| Compound | Method | Work of separation [J/m²] | Shortest distance across [Å] | Contact potential [eV] |
|---|---|---|---|---|
| Mg(0001)/hexagonal La(0001) stack | r²SCAN+rVV10 | 1.52 | 3.18 | 0.48 |